DFT results

InSb3Se2Te4 in Pm, sheet, 1 layer / PET-OMat-S+D3(BJ) (machine-learned potential) / cleavage energy 0.43 J/m²